DFT results

When a Se-for-Hf substitution (Se(Hf)) in a-O-Hf (33.3 at.% Hf, balance O) (site-averaged) is calculated with HSE06 hybrid DFT (remark: this method missed its lab check; a learned potential made the glass), the vertical level above valence band (charge +2 to +1) is 4.62 eV, the vertical level below conduction band (charge +2 to +1) is 1.06 eV, the vertical level above valence band (charge +1 to 0) is 2.63 eV, the vertical level below conduction band (charge +1 to 0) is 3.03 eV, the vertical level above valence band (charge -1 to 0) is 1.32 eV and the vertical level below conduction band (charge -1 to 0) is 4.33 eV.

We ran r2SCAN+rVV10 on Bi2MnY6 in P-62m, hexagonal and found that its nearest neighbours (Y–Mn) is 2.95 Å and its nearest neighbours (Y–Bi) is 3.21 Å.

We ran HSE06 hybrid DFT on GaLa in Pm-3m, cubic and found that its computed band gap is 0.00 eV.

When ordered GaTe0.5Se0.5 in P-3m1, trigonal is calculated with HSE06+D3, the lattice constant a is 3.922 Å, the lattice constant c is 33.59 Å, the density is 5.135 g/cm³, the mean distance to the nearest neighbour is 2.506 Å, the shortest distance from Se to its first shell of neighbours is 2.507 Å and the longest distance from Se to its first shell of neighbours is 2.508 Å.

We ran r2SCAN meta-GGA on CaF6Hf in Cmme, orthorhombic and found that its energy above hull is 13 meV/atom, its cohesive energy is 5.87 eV/atom, its density is 5.45 g/cm³ and its formation energy with spin-orbit coupling is -4.148 eV/atom.

When Ag3Br8Hf in C222, orthorhombic is calculated with r2SCAN+rVV10, the energy of formation is -0.86 eV per atom.

We ran r2SCAN meta-GGA on Ca3Ga3Ni in C2/m, monoclinic and found that its computed band gap is 0.00 eV.

When PdSn6Bi2 in P-62m is calculated with r2SCAN+rVV10, the interband ε2 (3 eV) is 13 and the interband ε2 (5 eV) is 4.1.